DFT results

Formula & Symmetry & Functional & Theoretical density [g/cm³] & ΔE vs. competing phases [meV atom⁻¹] & Cohesive energy (E_coh) [eV atom⁻¹] & Fermi-level density of states [per eV per atom] \\
\hline
orthorhombic Ba₂FeP₂ & Ibam & r2SCAN meta-GGA & 4.66 & 65 & 4.07 & 0.11 \\